Calculated properties

| Compound | Symmetry | experiment | Method | Bulk modulus B [GPa] |
|---|---|---|---|---|
| V2MnGa | Immm | - | r2SCAN meta-GGA | 102 |
| vacancy-ordered double perovskite cesium hexaiodostannate | - | - | r2SCAN+rVV10 | 14 |
| Er2Ir6B | Fm-3m | - | DFT (PBEsol) | 255 |
| La2Cr2Si2N | C2/m | - | r2SCAN meta-GGA | 95 |
| gamma-yttrium pyrosilicate | P2_1/c | bulk modulus = 112 GPa (γ, ceramic) | r2SCAN meta-GGA | 144 |
| Mg2HgSe2Te | Cmc2_1 | - | DFT (PBEsol) | 44 |
| MoNi20Zn2B6 | F-43m | - | r2SCAN meta-GGA | 245 |
| Bi6Ti3TeO18 | P1 | - | r2SCAN meta-GGA | 80 |